Computed values

With r²SCAN, we obtain for Ba$_2$SrNbO$_6$ (C2/m) an energy above the hull (EAH) of 93 meV/atom, a cohesive energy of 5.84 eV/atom, a density of states at the Fermi level of 0.62 per eV per atom, a bare Sommerfeld coefficient of 14.7 mJ/(mol K²) and a crystal density of 5.58 g cm⁻³.

With r2SCAN+rVV10, we obtain for rock-salt plutonium bismuthide (PuBi) an energy above the hull (EAH) of 0.0 meV/atom, a cohesive energy of 3.84 eV/atom, a density of states at the Fermi level of 0.50 per eV per atom, a bare Sommerfeld coefficient of 2.36 mJ/(mol K²), a crystal density of 11.21 g cm⁻³ and an E$_{form}$ (SOC) of -0.686 eV/atom. In the lab, it shows a density of 11.62 g/cm³ (fcc) and a formation enthalpy of -117 kJ/mol (298 K).

Calculations on Y$_2$Sn$_5$ (Pmmn) with r²SCAN yield an energy above the hull (EAH) of 0.0 meV/atom, a cohesive energy of 4.06 eV/atom, a density of states at the Fermi level of 0.37 per eV per atom, a bare Sommerfeld coefficient of 6.16 mJ/(mol K²), a crystal density of 6.89 g cm⁻³ and an E$_{form}$ (SOC) of -0.549 eV/atom.

Calculations on Sr2TmTaO6 (P21/c) with r²SCAN yield a phonon contribution to the entropy (T = 50 K) of 19 J/(mol K), a phonon contribution to the entropy (T = 100 K) of 70 J/(mol K), a phonon contribution to the entropy (T = 200 K) of 165 J/(mol K), a phonon contribution to the entropy (T = 298 K) of 241 J/(mol K), a phonon contribution to the entropy (T = 600 K) of 396 J/(mol K) and a phonon contribution to the entropy (T = 1000 K) of 519 J/(mol K).

Calculations on the (100) surface of Hf$_2$Ni$_2$Ga (P4/mbm) (t$_{film}$ = 10.3 Å) with PBEsol+DMFT yield a Sommerfeld constant of 10.810 mJ/(mol K²).

With r²SCAN, we obtain for Sc6RhAl2 (P-62m) an energy above the hull (EAH) of 40 meV/atom, a cohesive energy of 4.55 eV/atom, a density of states at the Fermi level of 0.76 per eV per atom, a bare Sommerfeld coefficient of 16.11 mJ/(mol K²) and a crystal density of 3.67 g cm⁻³.

With r²SCAN, we obtain for IrInSn (F$\bar{4}$3m) an energy above the hull (EAH) of 32 meV/atom, a cohesive energy of 4.55 eV/atom, a density of states at the Fermi level of 0.50 per eV per atom, a bare Sommerfeld coefficient of 3.51 mJ/(mol K²), a crystal density of 11.07 g cm⁻³ and an E$_{form}$ (SOC) of -0.280 eV/atom.

Calculations on Au$_7$Zn$_2$Al (P3m1) with r²SCAN yield an energy above the hull (EAH) of 65 meV/atom, a cohesive energy of 3.19 eV/atom, a density of states at the Fermi level of 0.30 per eV per atom, a bare Sommerfeld coefficient of 7.1 mJ/(mol K²), a crystal density of 14.34 g cm⁻³ and an E$_{form}$ (SOC) of -0.148 eV/atom.

Calculations on LaCoAl$_6$ (P4/mmm) (at the lattice parameters of LaCoGa$_6$) with PBEsol+DMFT yield a Sommerfeld constant of 7.416 mJ/(mol K²).

Calculations on NaI·2H$_2$O (P$\bar{1}$) with r2SCAN+rVV10 yield a phonon contribution to the entropy (T = 50 K) of 28.0 J/(mol K), a phonon contribution to the entropy (T = 100 K) of 66.4 J/(mol K), a phonon contribution to the entropy (T = 200 K) of 129.6 J/(mol K), a phonon contribution to the entropy (T = 298 K) of 176.0 J/(mol K), a phonon contribution to the entropy (T = 600 K) of 272.8 J/(mol K) and a phonon contribution to the entropy (T = 1000 K) of 352.0 J/(mol K). Measurements on it find a standard entropy of 196 J/(mol K) for NaI(H2O)2 (298 K).

With r²SCAN, we obtain for Hf$_6$Zn$_{23}$Si (Fm$\bar{3}$m) an energy above the hull (EAH) of 0.0 meV/atom, a cohesive energy of 2.82 eV/atom, a density of states at the Fermi level of 0.24 per eV per atom, a bare Sommerfeld coefficient of 17.4 mJ/(mol K²), a crystal density of 9.52 g cm⁻³ and an E$_{form}$ (SOC) of -0.262 eV/atom.

Calculations on MgZnPtO4 (Imma) with r²SCAN yield an isochoric molar heat capacity at 50 K of 15.4 J/(mol K), an isochoric molar heat capacity at 100 K of 44.8 J/(mol K), an isochoric molar heat capacity at 200 K of 96.6 J/(mol K), an isochoric molar heat capacity at 298 K of 128.1 J/(mol K), an isochoric molar heat capacity at 600 K of 160.3 J/(mol K) and an isochoric molar heat capacity at 1000 K of 169.4 J/(mol K).

Calculations on YAg$_2$ (Imma) with r²SCAN yield an energy above the hull (EAH) of 45 meV/atom, a cohesive energy of 3.56 eV/atom, a density of states at the Fermi level of 0.66 per eV per atom, a bare Sommerfeld coefficient of 4.62 mJ/(mol K²) and a crystal density of 7.69 g cm⁻³.

With PBEsol+DMFT, we obtain for ordered Zr$_{0.5}$Ti$_{0.5}$Mn$_2$ (F$\bar{4}$3m) a Sommerfeld constant of 23.898 mJ/(mol K²).

With r²SCAN, we obtain for Ag$_4$Au$_2$Ga (Cmmm) an energy above the hull (EAH) of 84 meV/atom, a cohesive energy of 3.04 eV/atom, a density of states at the Fermi level of 0.27 per eV per atom, a bare Sommerfeld coefficient of 4.41 mJ/(mol K²), a crystal density of 11.57 g cm⁻³ and an E$_{form}$ (SOC) of -0.018 eV/atom.

Calculations on tetragonal copper manganese indium sulfide Cu₂MnInS₄ (I-42m) with r²SCAN yield an isochoric molar heat capacity at 50 K of 55.2 J/(mol K), an isochoric molar heat capacity at 100 K of 110.4 J/(mol K), an isochoric molar heat capacity at 200 K of 164.8 J/(mol K), an isochoric molar heat capacity at 298 K of 182.4 J/(mol K), an isochoric molar heat capacity at 600 K of 195.2 J/(mol K) and an isochoric molar heat capacity at 1000 K of 197.6 J/(mol K).

With r²SCAN, we obtain for Ir6GaAl5 (Cmmm) an energy above the hull (EAH) of 5 meV/atom, a cohesive energy of 6.23 eV/atom, a density of states at the Fermi level of 0.20 per eV per atom, a bare Sommerfeld coefficient of 5.6 mJ/(mol K²), a crystal density of 13.94 g cm⁻³ and an E$_{form}$ (SOC) of -0.906 eV/atom.

With r²SCAN, we obtain for Ti3Pd4 (I4/mmm) an energy above the hull (EAH) of 22 meV/atom, a cohesive energy of 4.93 eV/atom, a density of states at the Fermi level of 0.86 per eV per atom, a bare Sommerfeld coefficient of 14.14 mJ/(mol K²) and a crystal density of 8.70 g cm⁻³.

With r²SCAN, we obtain for MgPd$_{12}$Bi$_3$ (P4/mmm) an energy above the hull (EAH) of 3 meV/atom, a cohesive energy of 3.92 eV/atom, a density of states at the Fermi level of 0.25 per eV per atom, a bare Sommerfeld coefficient of 9.4 mJ/(mol K²), a crystal density of 11.97 g cm⁻³ and an E$_{form}$ (SOC) of -0.265 eV/atom.

With r²SCAN, we obtain for Y$_2$Pt$_4$Zn$_3$Al (P$\bar{4}$m2) an energy above the hull (EAH) of 72 meV/atom, a cohesive energy of 4.83 eV/atom, a density of states at the Fermi level of 0.46 per eV per atom, a bare Sommerfeld coefficient of 10.7 mJ/(mol K²), a crystal density of 10.86 g cm⁻³ and an E$_{form}$ (SOC) of -0.910 eV/atom.

With r2SCAN+rVV10, we obtain for Rb$_2$TlS$_2$ (Cmc2$_1$) an energy above the hull (EAH) of 74 meV/atom, a cohesive energy of 2.97 eV/atom, a density of states at the Fermi level of 0.15 per eV per atom, a bare Sommerfeld coefficient of 1.75 mJ/(mol K²), a crystal density of 4.45 g cm⁻³ and an E$_{form}$ (SOC) of -0.925 eV/atom.

Calculations on AuCoO$_2$ (R$\bar{3}$m) with GGA-PBEsol yield a third-law entropy at 298.15 K of 76.20 J/(mol K).

With r²SCAN, we obtain for CrMnGaC (P-3m1) an energy above the hull (EAH) of 20 meV/atom, a cohesive energy of 4.41 eV/atom, a density of states at the Fermi level of 0.39 per eV per atom, a bare Sommerfeld coefficient of 3.64 mJ/(mol K²) and a crystal density of 6.92 g cm⁻³.

Calculations on SnNbMoO$_6$ (P4$_2$nm) with r2SCAN+U yield a phonon contribution to the entropy (T = 50 K) of 7.2 J/(mol K), a phonon contribution to the entropy (T = 100 K) of 33.3 J/(mol K), a phonon contribution to the entropy (T = 200 K) of 99.0 J/(mol K), a phonon contribution to the entropy (T = 298 K) of 159.3 J/(mol K), a phonon contribution to the entropy (T = 600 K) of 292.5 J/(mol K) and a phonon contribution to the entropy (T = 1000 K) of 401.4 J/(mol K).

With r²SCAN, we obtain for LaSc (P4/mmm) an energy above the hull (EAH) of 70 meV/atom, a cohesive energy of 3.91 eV/atom, a density of states at the Fermi level of 1.11 per eV per atom, a bare Sommerfeld coefficient of 5.24 mJ/(mol K²) and a crystal density of 4.95 g cm⁻³.

Calculations on the (010) surface of Ru2PtCuAl2 (Cmmm) (12.6 Å film) with PBEsol+DMFT yield a Sommerfeld constant of 14.832 mJ/(mol K²).

With GGA-PBEsol, we obtain for A15 Mo$_3$Ge an average linear CTE at room temperature of 6.284 ×10⁻⁶ K⁻¹, an average Grüneisen parameter at room temperature of 1.853, an isobaric heat capacity C$_p$ at room temperature of 94.44 J/(mol K) and a third-law entropy at 298.15 K of 113.36 J/(mol K).

Calculations on Ag$_4$S$_2$F (Cmcm) with r²SCAN yield an energy above the hull (EAH) of 29 meV/atom, a cohesive energy of 3.01 eV/atom, a density of states at the Fermi level of 0.23 per eV per atom, a bare Sommerfeld coefficient of 3.78 mJ/(mol K²) and a crystal density of 6.86 g cm⁻³.

With PBEsol+DMFT, we obtain for ZrTa2Fe3 (P4/mmm) a Sommerfeld constant of 36.588 mJ/(mol K²).

With r²SCAN, we obtain for TaMo (P2$_1$/m) an energy above the hull (EAH) of 7 meV/atom, a cohesive energy of 6.98 eV/atom, a density of states at the Fermi level of 0.53 per eV per atom, a bare Sommerfeld coefficient of 2.48 mJ/(mol K²), a crystal density of 13.78 g cm⁻³ and an E$_{form}$ (SOC) of -0.197 eV/atom.

With r²SCAN, we obtain for CaCrRhP$_2$ (I$\bar{4}$m2) an energy above the hull (EAH) of 2 meV/atom, a cohesive energy of 4.49 eV/atom, a density of states at the Fermi level of 0.40 per eV per atom, a bare Sommerfeld coefficient of 4.75 mJ/(mol K²) and a crystal density of 5.37 g cm⁻³.

Calculations on Ca$_3$PtO$_6$ (R$\bar{3}$) with r²SCAN yield an isochoric molar heat capacity at 50 K of 25 J/(mol K), an isochoric molar heat capacity at 100 K of 80 J/(mol K), an isochoric molar heat capacity at 200 K of 161 J/(mol K), an isochoric molar heat capacity at 298 K of 200 J/(mol K), an isochoric molar heat capacity at 600 K of 235 J/(mol K) and an isochoric molar heat capacity at 1000 K of 244 J/(mol K).